| formula | space group | case | method | result |
|---|---|---|---|---|
| ZnBa₂As₂ | Cmc2₁, #36 | at a temperature of 600 K | r2SCAN+rVV10 | median speed (heat carriers along the best direction) 1.3 km/s; median lifetime (heat carriers along the best direction) 3.9 ps |
| Ga₂Ba₃N₄ | Pnna, #52 | at a temperature of 600 K | r2SCAN meta-GGA | median speed (heat carriers along the worst direction) 1.5 km/s; median lifetime (heat carriers along the worst direction) 4.2 ps |
| SnAgF₆ | P1̄, #2 | at a temperature of 300 K | r2SCAN meta-GGA | median speed (heat carriers along the best direction) 1.9 km/s; median lifetime (heat carriers along the best direction) 4.1 ps |
| PtNb₂Se₂S₄ | C2/m, #12 | at a temperature of 300 K | r2SCAN+rVV10 | median speed (heat carriers along the best direction) 2.5 km/s; median lifetime (heat carriers along the best direction) 14 ps |
| AgNiAlF6 | P-31c | at 300 K | r2SCAN+U | median speed (heat carriers along the best direction) 1.6 km/s; median lifetime (heat carriers along the best direction) 3.6 ps |
| MgCu₂O₄ | I4₁/amd, #141 | at a temperature of 600 K | r2SCAN meta-GGA | median speed (heat carriers along the best direction) 3.6 km/s; median lifetime (heat carriers along the best direction) 4.4 ps |
| Ta₂BaK₂O₇ | I4/mmm, #139 | at a temperature of 300 K | r2SCAN meta-GGA | median speed (heat carriers along the worst direction) 2.3 km/s; median lifetime (heat carriers along the worst direction) 150 ps |
| NiCu₂GeO₄ | P2/m, #10 | at a temperature of 300 K | r2SCAN+U | median speed (heat carriers along the best direction) 4.2 km/s; median lifetime (heat carriers along the best direction) 79 ps |